Simulation summary

- Zn$_2$Y$_3$Sr (P4/mmm): PET-OMAD-S (machine-learned potential) K$_0$ 36 GPa
- rhombohedral cesium germanium bromide (R3m): r2SCAN+rVV10 K$_0$ 15 GPa
- InCaBaN (Cmcm): r2SCAN+rVV10 K$_0$ 38 GPa
- Zn$_2$LiF$_5$ (C2/c): DFT-r2SCAN K$_0$ 74 GPa
- Mn$_3$GaN (manganese gallium nitride) (Pm$\bar{3}$m): DFT-r2SCAN K$_0$ 106 GPa
- Ga$_3$NiSc$_3$Si$_2$ (P$\bar{6}$2m): DFT-r2SCAN K$_0$ 110 GPa
- LaRu4Sb12 (Im-3): vdW-DF-cx K$_0$ 105 GPa; vs experimental value: bulk modulus 98 GPa (filled skutterudite)
- Rh$_7$Tm$_4$Ge$_6$ (Im$\bar{3}$m): DFT-r2SCAN K$_0$ 154 GPa
- Pd$_2$Pt (I4/mmm): DFT-r2SCAN K$_0$ 215 GPa
- Ni$_7$Nb (Fm$\bar{3}$m): SevenNet-0 (machine-learned potential) K$_0$ 215 GPa
- Cd4S3Te (Pm): DFT-PBEsol K$_0$ 54 GPa
- orthorhombic silver thiocyanate (Pnnm): DFT-r2SCAN K$_0$ 19 GPa